r2SCAN+rVV10 with HSE06 band edges predicts that Tb(Zr) in zirconium(IV) sulfide (space group P63mc) (at the allowed chemical potentials that minimize its formation energy) has a formation energy with Fermi level in mid gap of 1.18 eV.

r2SCAN with HSE06 band edges predicts that N(O) in tin(II) oxysulfate (space group P-421c) (crystallographic site 8e at (0.17, 0.19, 0.65), synthesis conditions most favoring the defect) (remark: further charges may be stable) has a formation energy with Fermi level in mid gap of 2.07 eV.

r2SCAN with HSE06 band edges predicts that N on As's site in Ti2Ir2BiAs (space group Pm) (site 1a at 0.99 0 0.51, in the growth that favours it most) (remark: further charges may be stable) has a formation energy with Fermi level in mid gap of 5.88 eV.

r2SCAN with HSE06 band edges gives V(F) in ordered Sr0.5Ca0.5F2 (space group R-3m) (Wyckoff position 6c at (0, 0, 0.13), growth conditions giving the defect its lowest formation energy) a formation energy with Fermi level in mid gap of -2.42 eV.

r2SCAN with HSE06 band edges gives Li on Mg's site in Mg2Si (space group Fm-3m) (in the growth that favours it most) a formation energy with Fermi level in mid gap of 0.21 eV.

r2SCAN with HSE06 band edges gives V(Ca) in Ca2CuZn2P3 (space group P63/mmc) (at the allowed chemical potentials that minimize its formation energy) (remark: further charges may be stable) a formation energy with Fermi level in mid gap of 0.20 eV.

r2SCAN with HSE06 band edges predicts that Sn(Bi) in Bi2Mg4O9 (space group P-3c1) (chemical potentials set by the host's decomposition products) (remark: further charges may be stable) has a formation energy with Fermi level in mid gap of 1.49 eV.

r2SCAN with HSE06 band edges gives S(N) in hafnium(IV) nitride (space group C2/m) (Wyckoff 4i, x = 0.15, y = 0, z = 0.34, growth conditions giving the defect its lowest formation energy) (remark: further charges may be stable) a formation energy with Fermi level in mid gap of 0.91 eV.

r2SCAN with HSE06 band edges predicts that Cd(Ag) in SrAgP (space group P63/mmc) (at the allowed chemical potentials that minimize its formation energy) has a formation energy with Fermi level in mid gap of 0.89 eV.

r2SCAN with HSE06 band edges gives F(O) in indium gallium zinc oxide (space group Cmcm) (8f position, fractional coordinates 0, 0.24, 0.51, synthesis conditions most favouring the defect) a formation energy with Fermi level in mid gap of -0.87 eV.

r2SCAN with HSE06 band edges gives O vacancy in Sn2O(CN2) (space group Pccn) (in equilibrium with the phases into which the crystal would decompose) (remark: further charges may be stable) a formation energy with Fermi level in mid gap of 1.45 eV.

r2SCAN with HSE06 band edges predicts that Zr on La's site in Ba2LaAg5S6 (space group C2/m) (in the growth that favours it most) (remark: further charges may be stable) has a formation energy with Fermi level in mid gap of 0.74 eV.